DFT results

MgCu8Ga3 (space group No. 156) | DFT-r2SCAN | DOS(EF) 0.26 per eV per atom
Sc2Zn16Si (space group No. 160) | DFT-r2SCAN | DOS(EF) 0.24 per eV per atom
ScZrMo2C3 (space group No. 8) | DFT-r2SCAN | DOS(EF) 0.36 per eV per atom
CaGaN (space group No. 129) | DFT-r2SCAN | DOS(EF) 0.14 per eV per atom
PrMgSi2 (space group No. 141) | DFT-r2SCAN | DOS(EF) 0.20 per eV per atom
Ni5Ir2Zn (space group No. 42) | DFT-r2SCAN | DOS(EF) 1.12 per eV per atom
Sc3Si (space group Pnma) | DFT-r2SCAN | DOS(EF) 0.55 per eV per atom
CaMgBi (space group No. 139) | r2SCAN+rVV10 | DOS(EF) 0.19 per eV per atom
Au5Ga2Al2 (space group No. 2) | DFT-r2SCAN | DOS(EF) 0.25 per eV per atom
Y4RhCu3 (space group No. 25) | DFT-r2SCAN | DOS(EF) 0.61 per eV per atom
BaNiCuGa (space group No. 160) | DFT-r2SCAN | DOS(EF) 0.71 per eV per atom
antiperovskite Mn3SnN | DFT-r2SCAN | DOS(EF) 0.32 per eV per atom